First-principles data

We ran rigid-ion Morse (force field) on tetragonal SrTiO3 (space group I4/mcm) (remark: doubtful) and found that its volume of the conventional unit cell is 241.5 Å³, its number of atoms in the cell is 20 and its volume per atom is 12.07 Å³.

We ran r²SCAN+rVV10 on triclinic CrCd$_{12}$As$_{23}$ (space group P1) and found that its cell volume is 893.5 Å³ and its number of formula units Z is 1.